DFT results

formula  space group  case  method  remark  result
1T-titanium(IV) selenide  P-3m1  -  r2SCAN+D4  -  exfoliation energy 17.6 meV/Å^2; non-dispersion part of the exfoliation energy 5.74 meV/Å^2
ScGeSbO6  P42nm  -  r2SCAN  -  Kurtz–Perry effective second-harmonic generation coefficient dKP 0.56 pm/V; largest second-harmonic generation d coefficient for all-parallel polarisations 0.68 pm/V; Miller's delta 0.017 pm/V
SrTiV2O8  C2/m  conduction electrons  HSE06 + spin-orbit coupling  -  Seebeck coefficient (1e+18 cm⁻³ doping, 300 K) -551 uV/K; Seebeck coefficient (1e+19 cm⁻³ doping, 300 K) -355 uV/K; Seebeck coefficient (1e+20 cm⁻³ doping, 300 K) -171 uV/K; Seebeck coefficient (1e+21 cm⁻³ doping, 300 K) -34 uV/K
iron diboride (FeB2)  I41/amd  -  r2SCAN  -  maximum local moment m_max 2.74 Bohr magnetons; spontaneous magnetization 1.40 T; abs((N_↑ − N_↓)/(N_↑ + N_↓)) at EF 59 %; FM stabilisation energy against the most favourable competing order 47.3 meV per magnetic atom
NaCaLa(O2)F4  Cm  -  PBEsol  -  E_f -3.07 eV per atom
LiFe4(PO4)4  C2  -  r2SCAN+U  -  atomic volume 10.6 Å3/atom
calcium dioxide (CaO2)  C2/c  -  HSE06  doubtful  reciprocal of the direction-averaged inverse hole effective mass 2.299 m0
ZrSi2N4  R3m  -  r2SCAN  -  crystal density 4.609 g cm⁻³; mean distance to the closest neighbouring atom 1.850 Å; a-axis length 5.726 Å; lattice constant c 15.48 Å; average first-shell bond length around the Si site 1.903 Å
Ca2MnSe3  Pnma  -  HSE06  -  calculated Eg 2.72 eV
HfTiSe4  C2/m  -  r2SCAN+rVV10  -  convex hull distance ΔE_hull 16 meV/atom; cohesive energy Ec 5.14 eV per atom; crystal density 6.33 g cm⁻³; formation energy with SOC -1.408 eV per atom
single-layer MoSSe (Se side down)/TaN (110)  -  -  r2SCAN+rVV10  -  ideal work of separation (unrelaxed) 1.305 J/m²; interface distance d 2.616 Å; WF of the contact 4.351 eV; E_vac(with sheet) − E_vac(without sheet) 0.574 eV
CoRu2Sb  Fm-3m  +3% biaxial strain in the (111) plane  v2-sregTM  -  calculated Eg 0.00 eV